DFT results

compound; symmetry; method; ρλ along the worst axis [×10⁻¹⁶ Ω m²]
Ni3Si; I4/mmm, #139; DFT (r2SCAN); 12.7